- Cd2ZnTe3 [Cc], (010) surface: r2SCAN+rVV10 surface formation energy 0.39 J/m²
- Ag3Cd2 [C2/m], (101) surface: r2SCAN surface formation energy 0.95 J/m²
- PrGeSi [Imma], (103) surface: r2SCAN surface formation energy 0.70 J/m²
- MgMnGe2O6 [C2/c], (010) surface, MgO2-terminated, with MnGe2O2 beneath: r2SCAN+U surface formation energy 0.91 J/m²
- YScAs [P4/nmm], (101) surface, slab thickness = 10.8 Å: WC (remark: doubtful: it includes the strain energy of another functional's geometry) surface formation energy 1.68 J/m²
- ScGa2 [Imma], (001) surface: r2SCAN surface formation energy 1.19 J/m²
- SrAgCuSiTe4 [I-4], (001) surface: r2SCAN (remark: perhaps lowered by a distortion) surface formation energy 0.36 J/m²
- MgAg2Cd [Fm-3m], (110) surface: r2SCAN surface formation energy 0.91 J/m²
- Ta4CoC2 [P63/mmc], (10-10) surface: r2SCAN surface formation energy 2.37 J/m²
- RhSb [Pnma], (011) surface, ending in Sb over Rh: r2SCAN surface formation energy 0.86 J/m²
- Cd5S3Se2 [Immm], (100) surface, 5.8 Å film: PBEsol surface formation energy 0.77 J/m²
- Zr2Ti2C3 [C2/m], (010) surface, slab thickness = 6.5 Å: r2SCAN surface formation energy 3.07 J/m²
- CaCu4Zn4 [I4/m], (100) surface, 8.2 Å film: WC (remark: doubtful: it includes the strain energy of another functional's geometry) surface formation energy 0.77 J/m²
- Sc5TiN6 [C2/m], (10-1) surface: r2SCAN surface formation energy 1.38 J/m²
- CsBiMnCl6 [P312], (10-12) surface: r2SCAN+U+rVV10 surface formation energy 0.20 J/m²
- Cr3Mn3Ni16Si7 [R3m], (10-14) surface: r2SCAN surface formation energy 2.09 J/m²